First-principles data

gamma′-TiCo3, +1.5% biaxial (001) strain at constant perpendicular cell length
functional: SOGGA
magnetic moment per atom: 0.66 Bohr magnetons per atom

PdPtCd2 in P4/mmm
functional: DFT (r2SCAN)
magnetic moment per atom: 0.00 Bohr magnetons per atom

Eu2Os2Si2B in C2/m
functional: DFT (r2SCAN)
magnetic moment per atom: 0.00 Bohr magnetons per atom

FeIr3 in P4/mmm
functional: DFT (r2SCAN)
magnetic moment per atom: 0.00 Bohr magnetons per atom

Pb5HfO8 in P2/m
functional: r²SCAN+rVV10
magnetic moment per atom: 0.00 Bohr magnetons per atom

Ag2SbF8 in C2/m
functional: r²SCAN+rVV10
magnetic moment per atom: 0.09 Bohr magnetons per atom

Sr3CuPtO6 in C2/c
functional: DFT (r2SCAN)
magnetic moment per atom: 0.00 Bohr magnetons per atom

γ-magnesium orthosilicate
functional: DFT (r2SCAN)
magnetic moment per atom: 0.00 Bohr magnetons per atom

CsSr2NpO5 in Immm
functional: DFT (r2SCAN)
magnetic moment per atom: 0.00 Bohr magnetons per atom

Cu2CoBr4 in I-42m
functional: r²SCAN+U+rVV10
magnetic moment per atom: 0.00 Bohr magnetons per atom

manganese silicon nitride in P6_3/mmc
functional: rMS-RPBEl
remark: not the ground state
magnetic moment per atom: 0.75 Bohr magnetons per atom

Mg5ZnN4 in Pmmn
functional: hybrid DFT (HSE06)
magnetic moment per atom: 0.00 Bohr magnetons per atom

Er2Si2O7 in P21/c
functional: DFT (r2SCAN)
remark: 4f moments left out
magnetic moment per atom: 0.00 Bohr magnetons per atom

TlPuO2(CO3) in P6_3/mmc
functional: DFT (r2SCAN)
magnetic moment per atom: 0.00 Bohr magnetons per atom

Ba2CoPtO6 in P-3m1
functional: r²SCAN+U
magnetic moment per atom: 0.00 Bohr magnetons per atom

GeSi in P63mc
functional: hybrid DFT (HSE06)
magnetic moment per atom: 0.00 Bohr magnetons per atom

Sc4CN in P2/m
functional: DFT (r2SCAN)
magnetic moment per atom: 0.00 Bohr magnetons per atom

Fe2Pt4Pd3 in C2/m, (100) surface, 8.2 Å film
functional: DFT (PBEsol)
magnetic moment per atom: 0.96 Bohr magnetons per atom

FeNi5 in Cmmm
functional: DFT (PBEsol)
magnetic moment per atom: 0.96 Bohr magnetons per atom

Nb18CrGa11 in C2
functional: DFT (r2SCAN)
magnetic moment per atom: 0.00 Bohr magnetons per atom

MnBPb in P2_1/m, 90° spin spiral
functional: AM05
magnetic moment per atom: 0.00 Bohr magnetons per atom

AgCu5F12 in P-1
functional: r²SCAN+U
magnetic moment per atom: 0.00 Bohr magnetons per atom

AlWO4 in P2_1/c
functional: r²SCAN+U
magnetic moment per atom: 0.00 Bohr magnetons per atom

Ca5Sb3 in P6_3/mcm
functional: r²SCAN+rVV10
magnetic moment per atom: 0.12 Bohr magnetons per atom

Ag2CuFeO4 in P2/m
functional: r²SCAN+U
magnetic moment per atom: 0.00 Bohr magnetons per atom

Ca2PBr in R-3m
functional: r²SCAN+rVV10
magnetic moment per atom: 0.00 Bohr magnetons per atom

Be7SiN6 in P-4m2
functional: DFT (r2SCAN)
magnetic moment per atom: 0.00 Bohr magnetons per atom

NaLiCa2Lu2Si2O8F4 in Fdd2
functional: PBE0
magnetic moment per atom: 0.00 Bohr magnetons per atom

EuMg5 in Cmmm
functional: LDA+U+SOC
remark: not the ground state
magnetic moment per atom: 1.20 Bohr magnetons per atom

LiHf4N5 in I4/m
functional: r²SCAN+rVV10
magnetic moment per atom: 0.00 Bohr magnetons per atom

Sr2Au3As in Imm2
functional: DFT (r2SCAN)
magnetic moment per atom: 0.00 Bohr magnetons per atom

Ca4GdO(BO3)3 in Cm
functional: PBE+D3
remark: in its own antiferromagnetic order
magnetic moment per atom: 0.00 Bohr magnetons per atom